Computed values

HSE06+D3(BJ) predicts that monoclinic TaNbCSe<sub>2</sub> [Cm] has an enthalpy of formation of -0.94 eV/atom.
r2SCAN+rVV10 predicts that trigonal SrMg<sub>5</sub>Bi<sub>4</sub> [P-3m1] (evaluated at temperature T = 300 K) has a phonon thermal conductivity along the a axis of 1.3 W/(m K), a κ<sub>lat</sub> (b axis) of 1.3 W/(m K) and a κ<sub>lat</sub> (c axis) of 1.3 W/(m K).
r2SCAN meta-GGA predicts that orthorhombic YCo<sub>2</sub>GaC [Cmcm] has a volume per atom of 13.7 Å³ per atom.
r2SCAN meta-GGA predicts that orthorhombic Ba<sub>6</sub>ZnIn<sub>5</sub> [Cmmm] has a C<sub>abs</sub>/V of a small sphere in water (400–700 nm) of 36 μm²/μm³ and a C<sub>abs</sub>/V of a small sphere in water (700–1350 nm) of 6.8 μm²/μm³.
r2SCAN meta-GGA predicts that Zr3CS3 [P21/m] has an elastic modulus c<sub>46</sub> of -4.4 GPa.
r2SCAN+rVV10 gives orthorhombic Ag<sub>3</sub>SbTe<sub>4</sub> [Pmn2<sub>1</sub>] a r.m.s. amplitude of vibration of tellurium parallel to the a axis at 298 K of 0.172 angstrom, a root mean square displacement (RMSD) of Te along the crystallographic b axis at 298 K of 0.172 angstrom and an rms displacement of Te along c at 298 K of 0.154 angstrom.
HSE06 hybrid DFT predicts that Tl3BSe3 [P21/m] has a clamped-ion dielectric permittivity ε(∞) of 8.51, a refr. index of 2.92, a birefringence Δn of 0.294, a reflectance R (hν < E<sub>g</sub>) of 0.239 and a high-frequency polarizability α<sub>∞</sub> of 32.4 Å³ per formula unit.
r2SCAN meta-GGA gives monoclinic MgZnSi<sub>2</sub>O<sub>6</sub> [C2/c] a vibrational free energy at 50 K of 89 meV per atom, a vibrational free energy at 100 K of 88 meV per atom, a vibrational free energy at 200 K of 82 meV per atom, a vibrational free energy at 298 K of 70 meV per atom, a vibrational free energy at 600 K of 0.0 meV per atom and a vibrational free energy at 1000 K of -144 meV per atom.